Calculations on Mn₅Ru intermetallic (C2/m) with DFT-r2SCAN yield a V/N of 14 Å^3/atom. With r²SCAN+rVV10, we obtain for CsSnI3 (Pnma) a hole effective mass along [010] of 0.092 mₑ, a hole mass parallel to the c-axis of 0.12 mₑ and a hole mass along the a-axis of 0.13 mₑ. Calculations on Li2BaZrF8 (I-4) with DFT-HSE06 yield a computed smallest direct band-gap energy Eg,dir of 8.45 eV and a bandgap calculated with spin–orbit coupling (SOC) of 8.34 eV. Calculations on Ba₃Pd₈Pt intermetallic (R-3m) with DFT-r2SCAN yield a Pd–Pd nearest-neighbor distance of 2.72 Å, a shortest Pd–Pt bond length of 2.79 Å and a shortest Ba–Pd bond length of 3.20 Å. With r²SCAN+U, we obtain for magnesium manganese vanadium oxide (Mg₆MnVO₈) (P4/mmm) (calculated at 600 K) a phonon thermal conductivity in the a direction inside one 100 nm grain of 8.2 W/mK, a lattice contribution to the thermal conductivity along b within one grain of size 100 nm of 8.2 W/mK and a c-axis κph within one 100 nm crystallite of 5.5 W/mK. Calculations on BaAl2Si2 (I4/mmm) with DFT-r2SCAN yield a shortest Al–Si bond length of 2.62 Å and a shortest Ba–Si bond length of 3.46 Å. With DFT-r2SCAN, we obtain for B₂PRh₆ (C2/m) a lightness (L*) of 79, a colour parameter a* of 1, a color parameter b* of 10 and a C* of 10. Calculations on RhTeCl (C2/m) with HSE06 + SOC yield an intrinsic S at 900 K of -511 μV/K. Calculations on potassium actinium bismuth oxide (K₃Ac₂BiO₆) (C2/m) with DFT-r2SCAN yield a computed smallest direct band-gap energy Eg,dir of 3.97 eV and a bandgap calculated with spin–orbit coupling (SOC) of 3.36 eV. Calculations on RTP (O₅PRbTi) with vdW-DF3-opt2 yield a G (polycrystalline average) of 52.7 GPa, a tensile modulus (isotropic) of 131 GPa, an isotropic transverse contraction ratio of 0.246, an elastic modulus C11 of 161 GPa, an elastic modulus C12 of 42.1 GPa and an elastic modulus C13 of 47.0 GPa. Calculations on Sr2AlSn3 (R3m) with anisotropic Eliashberg theory in r²SCAN yield an anisotropic Eliashberg Tc (r2SCAN) of 0.1 K. With DFT-HSE06, we obtain for the AsBaFMg(100) surface (P4/nmm) (13.1 Å thick) a computed Eg of 2.0 eV. Calculations on Zr₃Sc₃Ru₂Au₄ intermetallic (I4/mmm) with DFT-r2SCAN yield a lowest ω_opt(Γ) (< 0 if imaginary) of 43.62 1/cm. Calculations on SrAgBi intermetallic (Pnma) with r²SCAN+rVV10 yield a Vzz at the Sr nucleus of -0.84 ×10²¹ V/m², a η of the EFG at Sr of 0.72, a magnitude of CQ(Sr) of 6.22 MHz, a highest pure quadrupole resonance frequency of strontium of 0.992 MHz, a Vzz at the Ag nucleus of 6.68 ×10²¹ V/m² and a η of the EFG at Ag of 0.06. Calculations on a native dysprosium interstitial in dysprosium niobium oxide (DyNbO₄) (I4₁/a) with r²SCAN with HSE06 band edges yield a photoluminescence linewidth at 300 K for recombination of a valence-band hole with the defect in charge state +2 of 0.62 eV. Calculations on quaternary Heusler CoRuSiV with DFT-r2SCAN yield an on-site magnetic moment m_V of 0.53 μ_B, an on-site magnetic moment m_Co of 1.50 μ_B and an on-site magnetic moment m_Ru of 0.06 μ_B.